DFT results

r2SCAN gives Na2CdGeF8 (Cmmm) a conventional cell volume of 326.6 Å³, a number of formula units Z of 2 and a volume per atom of 13.61 Å³. MACE-MPA-0 (machine-learned potential) gives Li$_2$ZnSi$_3$ (P3m1) a volume of the conventional unit cell (6 atoms) of 94.36 Å³. PBE predicts that NbMoN$_2$ (P$\bar{6}$m2) has a volume of the conventional unit cell of 41.72 Å³, a number of atoms in the cell of 4 and a volume per atom of 10.43 Å³. MACE-MPA-0 (machine-learned potential) gives ordered PdHg$_{0.5}$Mg$_{0.5}$O$_2$ (C2/m) a unit cell volume of 223.3 Å³ and a number of atoms in the cell of 16.